Task: estimate the vdW-DF result for Tl3H2F (space group I4/mmm).
Answer: cell volume 296.8 Å³ and number of atoms in the cell 12

Task: estimate the LAK result for alpha-Ti.
Answer: volume of the unit cell (2 atoms) 36.02 Å³ and volume per atom 18.01 Å³

Q: What does r2SCAN+rVV10 give for Rb3As9P2 (space group Pbcn)?
A: The unit cell volume is 1766 Å³, the number of formula units Z is 4 and the volume per atom is 31.54 Å³.

Task: estimate the PET-OMAD-S (machine-learned potential) result for HfCuSiAs (space group P4/nmm).
Answer: unit cell volume (Z = 2) 124.1 Å³ and volume per atom 15.52 Å³

Task: estimate the PBEsol+D3(BJ) result for ordered Mg0.5Zn0.5O (space group P-6m2).
Answer: conventional cell volume 43.89 Å³ and number of atoms in the cell 4

Task: estimate the revPBE result for Nowotny–Juza LiCdP.
Answer: volume of the conventional unit cell (Z = 4) 236.3 Å³

Q: What does revPBE give for NbSiC2 (space group P63mc)?
A: The volume of the conventional unit cell is 101.1 Å³ and the number of formula units Z is 2.

Q: What does r2SCAN+rVV10 give for Li9AgCd2 (space group P-3m1)?
A: The unit cell volume (12 atoms) is 211.0 Å³.